Simulation summary

r2SCAN + SOC predicts that CB electrons in α-lithium boron nitride has a S at carrier concentration 1e+18 cm⁻³ and T = 900 K of -698 μV/K, a S at carrier concentration 1e+19 cm⁻³ and T = 900 K of -500 μV/K, a S at carrier concentration 1e+20 cm⁻³ and T = 900 K of -305 μV/K and a S at carrier concentration 1e+21 cm⁻³ and T = 900 K of -131 μV/K.
r2SCAN+rVV10 predicts that RbC2N2I3 (Pmmn) has a shear modulus of 4.7 GPa, a Young modulus of 12.4 GPa, a Poisson's ratio σ of 0.32, a mass density of 3.72 g/cm³, a hydrostatic bulk modulus of 10.6 GPa and an elastic anisotropy index Aᵁ of 2.7.
optB88-vdW gives ScSiO (C2/m) (on the lattice of LaSiO) a mean density of states in a window of roughly ±0.2 eV centred on EF of 0.303 states/eV per atom.
DFT (r2SCAN) gives Sn2NiFeTa2 (I-42d) a 5s orbital population per Sn atom (occupied states) of 1.3, an occupied Sn 5s band centre relative to the VBM of -8.03 eV, a 5p orbital population per Sn atom (occupied states) of 3.1 and an occupied Sn 5p band centre relative to the VBM of -3.04 eV.